First-principles data

| Formula | Symmetry | Theory | Reflectance at 450 nm [%] | Reflectance at 550 nm [%] | Reflectance at 633 nm [%] | Reflectance at 650 nm [%] |
|---|---|---|---|---|---|---|
| ordered BaIn0.5Ga1.5 | Fmmm, No. 69 | r2SCAN meta-GGA | 45 | 31 | 31 | 38 |
| YInSn2 | I4/mmm, No. 139 | r2SCAN meta-GGA | 72 | 74 | 73 | 71 |